Computed values

- Ba2GeAsN (space group P21/m): r2SCAN+rVV10 shear modulus 23.0 GPa, Young's modulus 59.0 GPa, Poisson ratio 0.29, density 5.48 g/cm³, hydrostatic bulk modulus 44.8 GPa, universal anisotropy index 0.69
- VYCsCl6 (space group P312): r2SCAN+SOC orbital moments (spins along c, V) -0.024 μB, orbital moments (spins along [1 −1 0], V) -0.024 μB
- Tl2Pt2AgLa (space group Cccm): mBEEF energy of formation -0.30 eV per atom
- Na3H5Se4O16 (space group P-1): r2SCAN shifted to the HSE06 gap refractive index at 589 nm (at 49° from a) 1.60, refractive index at 589 nm (at 41° from a) 1.62, refractive index at 589 nm (at 53° from c) 1.65
- SnHg2Se4 (space group I-4), holes: HSE06+SOC Seebeck coefficient at 300 K (doping 1e+18 per cm³) 414 μV/K, Seebeck coefficient at 300 K (doping 1e+19 per cm³) 241 μV/K, Seebeck coefficient at 300 K (doping 1e+20 per cm³) 126 μV/K, Seebeck coefficient at 300 K (doping 1e+21 per cm³) 48 μV/K
- LaAl0.5Sc0.5O3/NaTa0.5Sb0.5O3 heterostructure on a (001) LaAl0.5Sc0.5O3 substrate: a dielectric-dependent hybrid+SOC (remark: this method failed a lab check: barrier for electrons) electron barrier from the first layer into the second -1.715 eV
- AgAlSiSe4 (space group I-4), -2% uniaxial strain along [001]: MS-B86bl volume 25.4 Å³ per atom
- Lu2PoO2 (space group I4/mmm): r²SCAN hole mass (in the ab plane) 0.23 m_e, hole mass (along c) 13 m_e
- NbSnF7 (space group P21/m), fluorine-site vacancy (V_F), 2e site (0.38, 0.25, 0.42): r2SCAN+rVV10 with HSE06 band edges (remark: By its imaginary polar vibration the perfect crystal would distort at 0 K, and these numbers are for the undistorted form) unpaired electrons (charge +1) 0.00, unpaired electrons (charge 0) 1, unpaired electrons (charge -1) 0.00
- Bi2(SO4)3 (space group R-3), (01-12) surface, ending in O over O, O, O and 2 S, from the bulk band edges: r²SCAN surface ionization energy 7.95 eV
- Zr5Sc4 (space group I4/mmm): r²SCAN states at the Fermi level per eV per atom of its element (Sc 3d) 0.82, states at the Fermi level per eV per atom of its element (Zr 4d) 1.36
- ScSe2 (space group C2/m), holes: r2SCAN+SOC (remark: The undoped crystal's own electrons and holes change the coefficient by 10 μV/K or more up to 10¹⁹ per cm³ at 600 K and up to 10¹⁹ at 900 K, and the second set's often at heavier doping and lower temperature too. Those values hang on the gap, and on giving electrons and holes the same relaxation time. r2SCAN usually makes a gap too narrow. HSE06 gives these bands a gap of 0.87 eV) highest power factor over relaxation time (300 K) 5.1 ×10¹⁰ W/(m K² s), highest power factor over relaxation time (600 K) 19 ×10¹⁰ W/(m K² s), highest power factor over relaxation time (900 K) 36 ×10¹⁰ W/(m K² s)
- HgAg7Sc2Y2 (space group P1): PET-OMat-S (machine-learned potential) shear modulus (Hill average) 31.08 GPa, Young's modulus (Hill average) 82.19 GPa, highest zone-centre vibration of the computed cell 203.4 cm⁻¹, Poisson's ratio (Hill average) 0.322, longitudinal speed of sound in a polycrystal 3.803 km/s, transverse speed of sound in a polycrystal 1.947 km/s
- Mo2Rh3Zn (space group P4/mmm): r²SCAN interband ε2 (3 eV) 23, interband ε2 (5 eV) 8.9
- Zr5NbRu6 (space group Immm): r²SCAN interband ε2 (3 eV) 22, interband ε2 (5 eV) 15
- Cu4In2Sn (space group Cmcm): r²SCAN density 8.42 g/cm³, energy above competing phases 17 meV/atom, cohesive energy 3.39 eV/atom, states at Fermi level 0.27 per eV per atom
- YRbP2O7 (space group P21/c): r²SCAN distance to the next valence band 0.00 eV
- Sn4TiZr3O12 (space group R-3), nitrogen-for-oxygen substitution (N_O): r2SCAN+rVV10, against HSE06's band edges dopant acceptor level above the valence-band top 0.27 eV, defect's deepest level, from the nearer band edge 0.27 eV
- β-diantimony tetroxide(001) slab, d_slab = 3.9 Å: r²SCAN (remark: doubtful: it includes the strain energy of another functional's geometry) surface energy 1.06 J/m²
- In6Pt3Sr (space group P21/m): r²SCAN resistivity times mean free path along worst axis 27.6 ×10⁻¹⁶ Ω m²
- SrSn2Te3 (space group Immm): r2SCAN+rVV10 hole mass (along b) 0.083 m_e, hole mass (along a) 0.25 m_e, hole mass (along c) 0.38 m_e
- Ag2N4H12SO4 (space group P-421c): r2SCAN+rVV10 mean electron mass 0.86 electron masses
- Zn7Au2Sc3 (space group R-3m): r²SCAN absorption of a small sphere in water (400 to 700 nm) 23 μm²/μm³, absorption of a small sphere in water (700 to 1350 nm) 5.0 μm²/μm³
- C26H34N8NiO6S2 (space group P-1): r2SCAN+rVV10 electron mass (at 2° from [110]) 16 m_e